Calculations on the strontium erbium rhodium oxide Sr3ErRhO6 (space group R-3c) with HSE06 hybrid DFT (remark: 4f levels left out) yield a calculated electronic band gap of 4.12 eV.

Calculations on the tantalum oxide Ta4O5 (space group I4/m) with GGA-PBEsol yield an average DOS within approximately ±0.2 eV of the Fermi level of 0.274 states/eV per atom.

Calculations on Pt2Si3(10-10) [P63/mmc] on CdP2(100) [Pna21] with r2SCAN+rVV10 (remark: this method failed a lab check: work of separation) yield a work of separation (WoS) of 1.09 J/m².

With r2SCAN with HSE06 band edges, we obtain for an yttrium self-interstitial in hexagonal yttrium oxysulphide (at the chemical potential limit most favorable to the defect) a formation energy ΔEf with the Fermi level at the center of the bandgap of 3.09 eV.

Calculations on C20H24CdCl2N4O10 (space group P-1) with r2SCAN+rVV10 yield a hull distance of 494 meV/atom, an atomisation energy per atom of 4.46 eV per atom and a density of 1.90 g/cm³.

Calculations on the silver tin selenide AgSn2Se4 (space group Fd-3m) with r2SCAN+rVV10 yield a formation energy per atom of -0.34 eV per atom.

With SevenNet-0 (machine-learned potential), we obtain for CaMgAg3AuIn2 (space group Cm) a volume per atom of 20.9 Å³ per atom.

With r2SCAN with the coupling to phonons, we obtain for CrB-type vanadium monoboride (spin-orbit: if heavy) a γ (r2SCAN, with SOC correction if any) of 1.63 mJ/(mol K²).

Calculations on Zn2TiGeN4 (space group I-4) with HSE06 hybrid DFT yield a formation energy per atom of -0.58 eV per atom.

With r2SCAN+U, we obtain for BiCrF5 (space group C2/c) a density of 5.13 g/cm³.

With r2SCAN+rVV10, we obtain for Li2Se(111) [Fm-3m] on Cd2GeAs4(100) [Pnma] a work of separation (WoS) of 0.38 J/m², a shortest distance across the interface of 2.51 angstrom and an interface dipole Δ of -1.04 eV.

Calculations on the mercury cadmium selenide Hg4CdSe5 (space group I-4m2) with r2SCAN+rVV10 yield a distance between the nearest cadmium and selenium atoms of 2.64 angstrom and a distance between the nearest mercury and selenium atoms of 2.66 angstrom.

With r2SCAN, without spin-orbit coupling, over all directions, we obtain for the sodium bismuth titanium oxide NaBiTiO4 (space group P21/c) an electron band mass of 1.43 m_0.

Calculations on electrons in the conduction band of barium magnesium sulfide BaMgS2 (space group Pmmn) with r2SCAN + SOC yield a 300 K Seebeck coefficient when doped to 1e+18 carriers per cubic centimeter of -411 uV/K, a 300 K Seebeck coefficient when doped to 1e+19 carriers per cubic centimeter of -220 uV/K and a 300 K Seebeck coefficient when doped to 1e+20 carriers per cubic centimeter of -71 uV/K.

Calculations on PbCdO3 (space group Pnma) with r2SCAN meta-GGA yield a stiffness coefficient c44 of 46.9 GPa, a stiffness coefficient c55 of 48.8 GPa and a stiffness coefficient c66 of 52.7 GPa.

With r2SCAN meta-GGA, we obtain for Cu2NiBS4 (space group I-4) a calculated electronic band gap of 0.00 eV.

With r2SCAN meta-GGA, we obtain for La6Co2Al intermetallic (space group Immm) an unscreened Drude plasma energy of 1.93 eV, a minimum unscreened ħω_p over polarizations of 1.78 eV, a lowest volume plasmon energy Ep of 11.18 eV, a negative of the ratio of the real to the imaginary part of the permittivity at 633 nm of 0.21, a solar-weighted absorptance of an optically thick sample of 38 % and a VLT (10 nm film) of 21 %.

Calculations on the lithium strontium indium germanide LiSr2InGe2 (space group Pnma) with r2SCAN meta-GGA yield a mean Bader atomic volume of lithium of 4.2 Å^3, a mean Bader atomic volume of strontium of 20.4 Å^3, a mean Bader atomic volume of indium of 28.6 Å^3 and a mean Bader atomic volume of germanium of 39.0 Å^3.

With DFT-LDA, we obtain for Pt5AgP (space group P4/mmm) an average DOS within approximately ±0.2 eV of the Fermi level of 0.748 states/eV per atom.

With r2SCAN meta-GGA, we obtain for a vanadium substitutional on niobium in NbAu2 intermetallic (space group P6/mmm) (substituted fraction x = 1/9) an average DOS within approximately ±0.4 eV of the Fermi level of 0.401 states/eV per atom, a spin polarization ratio near the Fermi energy of 16.40 % and a largest single-site spin moment (m_max) of 2.288 μB.

Calculations on the lanthanum palladium silicide LaPdSi (space group P63/mmc) with r2SCAN meta-GGA yield a formation energy per atom of -0.97 eV per atom.

With r2SCAN+rVV10 with HSE06 band edges, we obtain for Pd7Se2(001) [P21/c] deposited on Bi2GeO5(100) [Cmc21] (remark: this method failed a lab check: a barrier's change between two metals on one substrate) an n-type Schottky barrier of 0.903 eV and a p-type Schottky barrier of 2.63 eV.

Calculations on a hydrogen interstitial defect in silver thioarsenate (Ag3AsS4) (space group Pmn21) (at the chemical potential limit most favorable to the defect) with r2SCAN with HSE06 band edges yield an E_f(q = +1, EF = E_VBM) of 0.30 eV, an E_f(q = 0, EF = E_VBM) of 1.56 eV and an E_f(q = -1, EF = E_VBM) of 2.23 eV.

Calculations on W2SeS3 (space group Pm) with r2SCAN+rVV10 yield a hull distance of 3 meV/atom, an atomisation energy per atom of 5.62 eV per atom, a density of 8.01 g/cm³ and a ΔHf (incl. SOC) of -0.813 eV per atom.